Q: What does DFT-r2SCAN give for La2AgZn2 (C2/m)?
A: The conventional cell volume (Z = 4) is 498.8 Å³.